Crystal, Symmetry, Method, Result
Rb3AuPb4, "Pmmn, orthorhombic", r²SCAN, bulk modulus K 14 GPa
Sr2Pt3Al8, "P42/nmc, tetragonal", r²SCAN, Pt 5d PDOS per atom integrated over occupied states 9.0; occupied Pt 5d band center relative to the Fermi level -4.34 eV; Al 3p PDOS per atom integrated over occupied states 2.4; occupied Al 3p band center relative to the Fermi level -3.59 eV
BaSr3Cu4Sb4, C2/m, r²SCAN, minimum optical phonon frequency ω_min at the Γ point (imaginary modes negative) 62.44 cm^-1
La2IrSn2, "C2/m, monoclinic", r²SCAN, unscreened Drude ħω_p 2.37 eV; minimum unscreened plasma energy over polarizations 1.57 eV; lowest plasmon energy 13.18 eV; solar absorptance αs (opaque) 50 %; daylight transmittance of a 10 nm film 29 %; width of the hyperbolic region 0.00 eV